Calculated properties

crystal & symmetry & system & theory & remark & result \\
\hline
θ-Al$_{2}$O$_{3}$ & - & oxygen-site nitrogen (NO), site 4i at 0.5 0 0.76 & r²SCAN with HSE06 band edges & - & transition level above valence band (+1/0) 1.13 eV; transition level below conduction band (+1/0) 5.43 eV; transition level above valence band (0/-1) 3.44 eV; transition level below conduction band (0/-1) 3.12 eV \\
KInBr$_{3}$ & P$\bar{3}$ & interstitial hydrogen atom ($\mathrm{H_{i}}$) & r²SCAN+rVV10 with HSE06 band edges & - & transition level above valence band (+1/0) 2.19 eV; transition level below conduction band (+1/0) 1.13 eV; transition level above valence band (0/-1) 2.27 eV; transition level below conduction band (0/-1) 1.06 eV \\
Ag$_{2}$CdSiTe$_{4}$ & I$\bar{4}$2m & tellurium-site fluorine (FTe) & HSE06 & - & transition level above valence band (+1/0) 1.10 eV; transition level below conduction band (+1/0) 0.01 eV \\
Bi$_{3}$Ga$_{5}$O$_{12}$ & Ia$\bar{3}$d & gallium-site vanadium, site 24d at 0.38 0 0.25 & HSE06 & further charges may be stable & transition level above valence band (+2/+1) 2.04 eV; transition level below conduction band (+2/+1) 2.37 eV; transition level above valence band (+1/0) 2.44 eV; transition level below conduction band (+1/0) 1.97 eV \\
La$_{2}$GaN$_{3}$ & C2/c & native nitrogen interstitial ($\mathrm{N_{i}}$) & HSE06 & further charges may be stable & transition level above valence band (+3/+2) 0.98 eV; transition level below conduction band (+3/+2) 1.65 eV; transition level above valence band (+2/-1) 1.09 eV; transition level below conduction band (+2/-1) 1.54 eV; transition level above valence band (-1/-3) 2.51 eV; transition level below conduction band (-1/-3) 0.12 eV \\
non-crystalline Al$_{25}$Si$_{12.5}$O$_{62.5}$ (at.%) & - & silicon-site chromium (CrSi), mean over sites & r2SCAN & the same calculation in HSE06 failed its lab check; a learned potential made the glass & transition level above valence band (+2/+1) -0.55 eV; transition level above valence band (+1/0) 0.67 eV; transition level above valence band (0/-1) 2.27 eV; transition level above valence band (-1/-2) 4.22 eV \\
amorphous TeO2 & - & Ge on Te's site, mean over sites & HSE06 & this method failed its lab check; a learned potential made the glass; the carrier often lies away from the defect & transition level above valence band (0/-2) 2.37 eV; transition level below conduction band (0/-2) 1.56 eV \\
B4C & Cm & As on C's site, site 2a at 0.2 0 0.99 & HSE06 & - & transition level above valence band (+1/-1) 3.19 eV; transition level below conduction band (+1/-1) 0.60 eV \\
sulvanite-type Cu3TaTe4 & - & substitutional Dy impurity at the Cu site & r²SCAN+rVV10 with HSE06 band edges & 4f levels left out & transition level above valence band (+2/+1) 0.48 eV; transition level below conduction band (+2/+1) 1.24 eV; transition level above valence band (+1/0) 1.19 eV; transition level below conduction band (+1/0) 0.53 eV; transition level above valence band (0/-1) 1.57 eV; transition level below conduction band (0/-1) 0.15 eV \\
Nb$_{2}$Se$_{9}$ & P$\bar{1}$ & selenium-site fluorine (FSe), site 2i at 0.23 0.43 0.09 & DD-RSH-CAM & - & transition level above valence band (0/-1) 0.71 eV; transition level below conduction band (0/-1) 0.93 eV \\
chalcopyrite CuInTe$_{2}$ & - & indium-site magnesium (MgIn) & HSE06 & - & transition level above valence band (0/-1) 0.04 eV; transition level below conduction band (0/-1) 0.98 eV \\
perovskite LaYO$_{3}$ & - & oxygen vacancy (VO), site 8d at 0.19 0.57 0.69 & DD-RSH-CAM & further charges may be stable & transition level above valence band (+2/+1) 4.10 eV; transition level below conduction band (+2/+1) 3.53 eV; transition level above valence band (+1/0) 5.09 eV; transition level below conduction band (+1/0) 2.54 eV; transition level above valence band (0/-1) 6.19 eV; transition level below conduction band (0/-1) 1.44 eV \\
ordered Mg$_{0.25}$Hg$_{0.75}$Te & P$\bar{4}$3m & tellurium-site fluorine (FTe) & r²SCAN+rVV10 with HSE06 band edges & - & transition level above valence band (+1/0) 0.76 eV; transition level below conduction band (+1/0) 0.00 eV \\
CdS & P6$_{3}$mc & cadmium-site dysprosium (DyCd), site 2a at 0 0 0 & r²SCAN+rVV10 with HSE06 band edges & 4f levels left out & transition level above valence band (+1/0) 2.15 eV; transition level below conduction band (+1/0) 0.03 eV \\
Ba(PF$_{6}$)F & P$\bar{1}$ & barium-site sodium (NaBa) & r²SCAN with HSE06 band edges & further charges may be stable & transition level above valence band (0/-1) 2.90 eV; transition level below conduction band (0/-1) 5.78 eV \\
Ba$_{2}$CaAl$_{2}$As$_{4}$ & C2/m & calcium-site lithium (LiCa) & r²SCAN+rVV10 with HSE06 band edges & - & transition level above valence band (0/-1) 0.04 eV; transition level below conduction band (0/-1) 0.80 eV \\
Zn$_{2}$GaO$_{2}$N & Cmc2$_{1}$ & oxygen-site carbon (CO) & r²SCAN with HSE06 band edges & further charges may be stable & transition level above valence band (+2/0) 1.27 eV; transition level below conduction band (+2/0) 1.37 eV \\
SrIn$_{2}$S$_{4}$ & Fddd & indium antisite on the strontium site (InSr), site 16f at 0.12 0.37 0.12 & HSE06 & - & transition level above valence band (+1/0) 1.45 eV; transition level below conduction band (+1/0) 1.77 eV; transition level above valence band (0/-1) 1.71 eV; transition level below conduction band (0/-1) 1.50 eV \\
antiperovskite Ca$_{3}$SnO & Pm$\bar{3}$m & calcium-site erbium (ErCa) & r²SCAN with HSE06 band edges & 4f levels left out & transition level above valence band (+1/0) 0.37 eV; transition level below conduction band (+1/0) 0.00 eV \\
Y$_{2}$Mo$_{3}$O$_{12}$ & P$\bar{4}$2$_{1}$m & interstitial hydrogen atom ($\mathrm{H_{i}}$) & HSE06 & further charges may be stable & transition level above valence band (+1/0) 4.17 eV; transition level below conduction band (+1/0) 0.86 eV \\
chalcopyrite AgGaTe$_{2}$ & - & native gallium interstitial ($\mathrm{Ga_{i}}$) & HSE06 & - & transition level above valence band (+1/0) 1.27 eV; transition level below conduction band (+1/0) 0.00 eV \\
NaW$_{2}$O$_{5}$(AsO$_{4}$) & P2$_{1}$2$_{1}$2$_{1}$ & arsenic-site molybdenum (MoAs) & r²SCAN with HSE06 band edges & further charges may be stable & transition level above valence band (+1/0) 3.20 eV; transition level below conduction band (+1/0) 0.02 eV \\
GaN & - & complex formed by gallium-site iron and an interstitial hydrogen atom ($\mathrm{Fe_{Ga}}$–$\mathrm{H_{i}}$) & HSE06 & - & transition level above valence band (+1/0) 1.39 eV; transition level below conduction band (+1/0) 1.80 eV \\
ordered Mg$_{0.2}$Cd$_{0.8}$Te & R3m & tellurium antisite on the cadmium site (TeCd), site 3a at 0 0 0.4 & HSE06 & - & transition level above valence band (+2/+1) 0.18 eV; transition level below conduction band (+2/+1) 1.60 eV; transition level above valence band (+1/0) 0.42 eV; transition level below conduction band (+1/0) 1.36 eV; transition level above valence band (0/-2) 1.33 eV; transition level below conduction band (0/-2) 0.45 eV \\